First-principles data

CdAs$_{2}$ (cadmium diarsenide) (space group I4$_{1}$22, No. 98) by HSE06, with r2SCAN's spin-orbit correction -> calculated absorber band gap in the cell 0.91 eV [measured: band gap = 1.0 eV (tetragonal)]
Sc$_{3}$InS$_{6}$ (space group I4$_{1}$/amd, No. 141), light: lamp, lifetime: 1, gap: HSE06, bands: semilocal by HSE06, with r2SCAN's spin-orbit correction -> calculated absorber band gap in the cell 1.81 eV